Simulation summary

SiAs4Se8 (space group #216), P at the Si position | r2SCAN+rVV10 with HSE06 band edges | ε(+/-) − Ev 0.54 eV | Ec − ε(+/-) 0.49 eV
monoclinic hafnium dioxide (space group #14), Zr at the Hf position next to Sn at the Hf position | DFT (r2SCAN) | ε(0/2-) − Ev 3.79 eV
MgCd4Te5 (space group R3m), Te on Cd's site, site 3a at 0 0 0.4 | hybrid DFT (HSE06) | ε(2+/+) − Ev 0.18 eV | Ec − ε(2+/+) 1.60 eV | ε(+/0) − Ev 0.42 eV | donor ionization energy (+/0) 1.36 eV | ε(0/2-) − Ev 1.33 eV | Ec − ε(0/2-) 0.45 eV
wurtzite ZnSe (space group P63mc), Se vacancy | DD-RSH-CAM | ε(2+/0) − Ev 1.73 eV | Ec − ε(2+/0) 1.39 eV
monoclinic zirconium oxide (space group #14), H interstitial defect next to Y at the Zr position | DFT (r2SCAN) | ε(0/2-) − Ev 3.44 eV
2H-WS2 (space group P63/mmc), Re on W's site next to a vacancy of W | DFT (r2SCAN) (remark: Re_W–v_W(-3) may not be converged) | ε(2-/3-) − Ev 1.21 eV
Ag2GaAlSe4 (space group #82), vacant Ag site, Wyckoff 2c, x = 0, y = 0.5, z = 0.25 | r2SCAN+rVV10 with HSE06 band edges | acceptor ionization energy (0/-) 0.08 eV | Ec − ε(0/-) 1.80 eV
natrotantite (Na2Ta4O11), native Ta interstitial | r2SCAN with HSE06 band edges (remark: further charges may be stable) | ε(5+/3+) − Ev 3.68 eV | Ec − ε(5+/3+) 1.33 eV | ε(3+/+) − Ev 4.10 eV | Ec − ε(3+/+) 0.91 eV
orthorhombic beryllium silicon nitride, vacant N site, Wyckoff position 4a (0.08, 0.62, 0.37) | r2SCAN with HSE06 band edges | ε(-/2-) − Ev 5.71 eV | Ec − ε(-/2-) 0.79 eV | ε(2-/3-) − Ev 6.40 eV | Ec − ε(2-/3-) 0.10 eV
BaV2TeO8 (space group #14), Mo at the vanadium position, 4e Wyckoff site, (x, y, z) = (0.49, 0.16, 0.41) | r2SCAN with HSE06 band edges | acceptor ionization energy (0/-) 3.14 eV | Ec − ε(0/-) 0.74 eV
hafnium zirconate (space group #4), native O interstitial | r2SCAN with HSE06 band edges | ε(2+/+) − Ev 0.78 eV | Ec − ε(2+/+) 4.92 eV | ε(+/0) − Ev 0.80 eV | donor ionization energy (+/0) 4.90 eV | ε(0/2-) − Ev 2.20 eV | Ec − ε(0/2-) 3.51 eV
yttrium thiophosphate (space group #142), F at the S position, Wyckoff site 32g, x = 0.09, y = 0.11, z = 0.0 | DD-RSH-CAM | ε(+/-) − Ev 2.22 eV | Ec − ε(+/-) 1.53 eV
α-aluminium oxide, La at the Al position next to F at the O position | hybrid DFT (HSE06) (remark: some electrons of F_O–La_Al(-2) may be the host's own) | ε(-/2-) − Ev 7.44 eV | Ec − ε(-/2-) 0.67 eV
Mg2TeS (space group #156), native S interstitial | hybrid DFT (HSE06) (remark: further charges may be stable) | ε(0/2-) − Ev 1.32 eV | Ec − ε(0/2-) 1.08 eV
SrYAgS3 (space group #62), vacant S site, Wyckoff 4c, x = 0.12, y = 0.25, z = 0.87 | r2SCAN with HSE06 band edges (remark: further charges may be stable) | ε(2+/0) − Ev 0.66 eV | Ec − ε(2+/0) 1.72 eV
ScAl7N8 (space group #8), Mg at the Al position, Wyckoff position 2a (0.51, 0, 0.01) | r2SCAN with HSE06 band edges (remark: further charges may be stable) | acceptor ionization energy (0/-) 1.11 eV | Ec − ε(0/-) 4.23 eV